We ran r2SCAN on TiFe2Zn in Fm-3m and found that its unit cell volume (Z = 4) is 213.9 Å³.
We ran HSE06 on BaTa2F6 in P-31m, trigonal and found that its unit cell volume is 134.7 Å³ and its number of atoms in the cell is 9.
We ran PBEsol on GeZrO3 in P4mm and found that its unit cell volume is 69.04 Å³ and its number of formula units Z is 1.
When As in Cmce is calculated with PBE+D3(BJ), the unit cell volume is 173.8 Å³ and the number of atoms in the cell is 8.
When SrCoNi3O8 in R-3m, rhombohedral is calculated with PBEsol, the unit cell volume (hexagonal axes) is 472.5 Å³ and the number of formula units Z is 3.
When Pb6IrO in P-31m, trigonal is calculated with r²SCAN+rVV10, the unit cell volume is 208.2 Å³ and the number of atoms in the cell is 8.
We ran PBEsol on TaIrGe in P-42m and found that its unit cell volume is 216.6 Å³, its number of formula units Z is 4 and its volume per atom is 18.05 Å³.
When La3CoO6 in Cmc21 is calculated with PBE+U, the unit cell volume (Z = 4) is 640.0 Å³.
When AgHgCdAlS4 in I-4, tetragonal is calculated with r²SCAN+rVV10, the unit cell volume (16 atoms) is 369.1 Å³.
We ran r2SCAN on LaCuAgZn3 in P-6m2, hexagonal and found that its unit cell volume (6 atoms) is 108.4 Å³ and its volume per atom is 18.06 Å³.
When NaYMgCl6 in R3, rhombohedral is calculated with r²SCAN+rVV10, the unit cell volume (hexagonal axes) is 694.2 Å³, the number of atoms in the cell is 27 and the volume per atom is 25.71 Å³.
We ran TPSS on MgPtAgGa in F-43m and found that its unit cell volume (Z = 4) is 260.0 Å³.